r2SCAN run on La2Zr2O5Se2 (I4/mmm) finished: frequency of the strongest Raman-active phonon = 478 cm^-1, area fraction of the most intense Raman line in per cent = 39, absolute Raman efficiency of the dominant peak = 400 ×10⁻⁹ per cm per sr, sum of the scattering efficiencies of all Raman lines = 1000 ×10⁻⁹ per cm per sr, mean ε∞ = 5.37
r2SCAN run on intermetallic Ta₃W (Cmmm, #65), (001)-oriented surface, Ta termination above W finished: workfunction = 4.8 eV